DFT results

formula	space group	case	theory	substitution energy E_sub [eV]
LaPdHg	P31m	Zn substitutional on Pd (next to 6 Hg and 3 La), on 1 of 9 sublattice sites	HSE06	0.9
Hf2PdAu3	P4mm	Zr substitutional on Hf (next to 9 Au and 1 Pd), on 1 of 8 sublattice sites	PBEsol	0.0